First-principles data

Formula, Space group, Theory, Result
GaZnAg2S4, I-4, r²SCAN, interband contribution to ε2 at 3 eV 0.61; interband contribution to ε2 at 5 eV 4.7
SnAu3Mg2Y3, Amm2, r²SCAN, interband contribution to ε2 at 0.5 eV 54; interband contribution to ε2 at 0.75 eV 33; interband contribution to ε2 at 1 eV 29; interband contribution to ε2 at 1.25 eV 28; interband contribution to ε2 at 1.5 eV 29; interband contribution to ε2 at 2 eV 19
Ir3YbB2, P6/mmm, r²SCAN, interband contribution to ε2 at 3 eV 16; interband contribution to ε2 at 5 eV 9.0
La2RhPt7Ge, Amm2, r²SCAN, interband contribution to ε2 at 3 eV 13; interband contribution to ε2 at 5 eV 7.1
Ag6GeO4(SeO4), I41/amd, r²SCAN, interband contribution to ε2 at 0.5 eV 0.01; interband contribution to ε2 at 0.75 eV 0.09; interband contribution to ε2 at 1 eV 0.26; interband contribution to ε2 at 1.25 eV 1.0; interband contribution to ε2 at 1.5 eV 1.5; interband contribution to ε2 at 2 eV 1.2
Pt4Y, Imma, r²SCAN, interband contribution to ε2 at 0.5 eV 58; interband contribution to ε2 at 0.75 eV 51; interband contribution to ε2 at 1 eV 47; interband contribution to ε2 at 1.25 eV 37; interband contribution to ε2 at 1.5 eV 36; interband contribution to ε2 at 2 eV 24
Pd3PrS4, Pm-3n, r²SCAN, interband contribution to ε2 at 0.5 eV 23; interband contribution to ε2 at 0.75 eV 6.8; interband contribution to ε2 at 1 eV 3.1; interband contribution to ε2 at 1.25 eV 5.4; interband contribution to ε2 at 1.5 eV 6.4; interband contribution to ε2 at 2 eV 14
Bi4ScLa2Ca, P2/m, r²SCAN+rVV10, interband contribution to ε2 at 3 eV 13; interband contribution to ε2 at 5 eV 9.7
Pd9TaSb2, P4/mmm, r²SCAN, interband contribution to ε2 at 0.5 eV 45; interband contribution to ε2 at 0.75 eV 42; interband contribution to ε2 at 1 eV 36; interband contribution to ε2 at 1.25 eV 30; interband contribution to ε2 at 1.5 eV 33; interband contribution to ε2 at 2 eV 31
LaAg3Ga, Cm, r²SCAN, interband contribution to ε2 at 3 eV 10; interband contribution to ε2 at 5 eV 6.3
GaZn3Cu3, Cmmm, r²SCAN, interband contribution to ε2 at 0.5 eV 121; interband contribution to ε2 at 0.75 eV 44; interband contribution to ε2 at 1 eV 22; interband contribution to ε2 at 1.25 eV 11; interband contribution to ε2 at 1.5 eV 6.6; interband contribution to ε2 at 2 eV 7.0
HoAs (holmium arsenide), Fm-3m, r²SCAN, interband contribution to ε2 at 0.5 eV 1.7; interband contribution to ε2 at 0.75 eV 0.60; interband contribution to ε2 at 1 eV 6.5; interband contribution to ε2 at 1.25 eV 11; interband contribution to ε2 at 1.5 eV 13; interband contribution to ε2 at 2 eV 10
TaNb5Ru6, Cmmm, r²SCAN, interband contribution to ε2 at 0.5 eV 41; interband contribution to ε2 at 0.75 eV 68; interband contribution to ε2 at 1 eV 43; interband contribution to ε2 at 1.25 eV 31; interband contribution to ε2 at 1.5 eV 28; interband contribution to ε2 at 2 eV 26
Al3ZnCa3Ge2, P-62m, r²SCAN, interband contribution to ε2 at 0.5 eV 22; interband contribution to ε2 at 0.75 eV 9.5; interband contribution to ε2 at 1 eV 19; interband contribution to ε2 at 1.25 eV 36; interband contribution to ε2 at 1.5 eV 33; interband contribution to ε2 at 2 eV 27
Ir2Mg3Sr, P6/mmm, r²SCAN, interband contribution to ε2 at 0.5 eV 36; interband contribution to ε2 at 0.75 eV 32; interband contribution to ε2 at 1 eV 29; interband contribution to ε2 at 1.25 eV 23; interband contribution to ε2 at 1.5 eV 16; interband contribution to ε2 at 2 eV 17
MoSc3, Pnma, r²SCAN, interband contribution to ε2 at 3 eV 15; interband contribution to ε2 at 5 eV 5.9